DFT results

At the r²SCAN+rVV10 level, MgMnGa4Se8 in C2, #5 (at a temperature of 600 K) shows a lattice thermal conductivity (kL) of 2.8 W/m·K, a kL (no isotope scattering) of 2.8 W/m·K, a phonon thermal conductivity κph in grains of size 100 nm of 1.9 W/m·K, a lattice component of thermal diffusivity of 1.7 mm²/s, an isochoric heat capacity Cv of 1.64 MJ/(m³ K) and a heat-capacity-weighted anharmonic linewidth (% of frequency) of 2.0.
According to GGA-PBEsol, half-Heusler ZrPtSn ([001] axis strained uniaxially by -1.5%) has a min. optical phonon freq. at Γ (imag. as negative) of 169.3 1/cm.